DFT results

According to SevenNet-l3i5 (machine-learned potential), orthorhombic Mo₂Co₃RhCu₂ in C222 has a cell volume V (16 atoms) of 200.4 Å³. At the MACE-MPA-0 (machine-learned potential) level, monoclinic Na₂Pb₂S₃ in C2/m shows a unit cell volume (14 atoms) of 410.3 Å³.